{"formula": "KS6Br", "sg": "P-1", "xc": "r2SCAN+rVV10", "atomic volume [Å^3/atom]": 29}
{"formula": "AuMnO2", "sg": "C2/m", "xc": "DFT-HSE06", "remark": "not the ground state", "lowest zone-center optical phonon frequency (negative if imaginary) [cm⁻¹]": 103.9}
{"formula": "PtNi3La2P4", "sg": "P-4m2, #115", "xc": "DFT-r2SCAN", "La 5d contribution to N(EF) in states per eV per La atom": 0.28, "La 4f contribution to N(EF) in states per eV per La atom": 0.075, "Ni 3d contribution to N(EF) in states per eV per Ni atom": 0.49, "Pt 5d contribution to N(EF) in states per eV per Pt atom": 0.40, "P 3p contribution to N(EF) in states per eV per P atom": 0.26}
{"formula": "SnN2F4", "sg": "P-1, #2", "xc": "r2SCAN+rVV10", "energy above the convex hull [meV/atom]": 73, "cohesion energy [eV/atom]": 4.22, "ρ_calc [g/cc]": 3.38, "energy of formation including the spin-orbit interaction [eV/atom]": -1.846}